Computed values

Formula  Case  experiment  Functional  Result
Heusler MnCo2Sn  +1.5% uniaxial strain along [110]  unstrained MnCo2Sn (L2_1, Fm-3m): ordered moment 3.6 μB (for Mn)  r2SCAN meta-GGA  mean density of states in a window of roughly ±0.2 eV centred on E_F 0.455 states/eV per atom; avg. Fermi velocity v_F 4.705 10⁵ m/s; spin polarization ratio near the Fermi energy 12.91 %; maximum spin magnetic moment on a single atom 3.478 Bohr magnetons; strain energy per atom 2.185 meV/atom; uniaxial tensile stress (negative in compression) 3.543 GPa
CdTe  -  -  r²SCANh  magnetization M 0.00 μB per atom